Simulation summary

compound & space group & functional & phonon contribution to the entropy (T = 50 K) [J/(mol K)] & phonon contribution to the entropy (T = 100 K) [J/(mol K)] & phonon contribution to the entropy (T = 200 K) [J/(mol K)] & phonon contribution to the entropy (T = 298 K) [J/(mol K)] & phonon contribution to the entropy (T = 600 K) [J/(mol K)] & phonon contribution to the entropy (T = 1000 K) [J/(mol K)] \\
\hline
F$_7$Li$_4$Tl & F$\bar{4}$3m, #216 & r²SCAN & 26 & 80 & 186 & 274 & 460 & 607 \\